Computed values

Q: What does r2SCAN give for PrCd3O5 (space group Cmcm, #63)?
A: The formation energy is -1.74 eV per atom.

Task: estimate the r2SCAN result for La3Mg2Ge4 (space group C2/m, #12).
Answer: bulk modulus 63 GPa

Q: What does r2SCAN give for a thin film exposing the (0001) face of La2Pt6Zn (about 12 Å thick, orientation given in the ordered crystal's axes, with palladium in place of the outermost platinum)?
A: The density of states within about 0.2 eV of the Fermi level is 0.190 states/eV per atom.

Q: What does r2SCAN give for CoHg8As7P8 (space group P1, #1)?
A: The net magnetic moment is 0.00 μB per atom.

Q: What does WC give for Ti2NbSb (space group Ama2) (remark: doubtful: it includes the strain energy of another functional's geometry)?
A: The formation energy is -0.37 eV per atom.

Task: estimate the PBEsol result for the NaO4I (001) surface (space group C2/c, #15) (5.9 Å thick).
Answer: surface ionization energy 8.20 eV

Q: What does r²SCAN with HSE06's shift give for melt-quenched amorphous 86.9In2O3·13.1WO3 (remark: a learned potential made the glass)?
A: The computed Tauc gap is 2.504 eV and the refractive index at 633 nm is 2.136.

Task: estimate the r2SCAN result for Sr2MgPd4Ga3 (space group P-4m2, #115).
Answer: reflectance (450 nm) 53 %, reflectance (550 nm) 67 %, reflectance (633 nm) 71 % and reflectance (650 nm) 72 %

Task: estimate the r2SCAN result for CoCrO3 (space group R3c, #161).
Answer: formation energy -1.85 eV per atom

Task: estimate the r2SCAN result for LaCo2Ge (space group P6_3/mmc, #194).
Answer: quadrupole coupling size (Co) 65.5 MHz, highest NQR line (Co) 14.0 MHz, field gradient Vzz (Ge) 9.52 ×10²¹ V/m², field gradient's asymmetry (Ge) 0.00, quadrupole coupling size (Ge) 45.1 MHz and highest NQR line (Ge) 7.52 MHz

Task: estimate the MS1 result for the CdHg2S3 (100) surface (space group Cmc2_1, #36) (6.2 Å thick).
Answer: surface electron affinity 3.88 eV

Task: estimate the HSE06 result for Mg7ZnO8 (space group R-3m).
Answer: computed widest gap near the Fermi level 5.418 eV and computed gap between filled and empty levels 5.418 eV

Q: What does r2SCAN give for NaSr2Ta5O10 (space group P2_1/m, #11)?
A: The volume is 12.9 Å³ per atom.

Task: estimate the r2SCAN result for Ta6Nb3Pt (space group P21/m).
Answer: resistivity times mean free path along worst axis 17.2 ×10⁻¹⁶ Ω m²

Q: What does r2SCAN give for HoRu3B2 (space group P6/mmm)?
A: The unscreened plasma energy of free electrons is 4.55 eV, the least unscreened plasma energy over polarisations is 3.94 eV, the plasmonic quality −ε1/ε2 at 633 nm is 0.31, the sunlight absorbed by an opaque piece is 38 %, the daylight through a 10 nm film is 33 % and the mean interband ε2 from 800 to 2500 nm is 44.

Q: What does HSE06 give for Y3FeO6 (space group Cmc21)?
A: The computed least direct gap is 4.52 eV.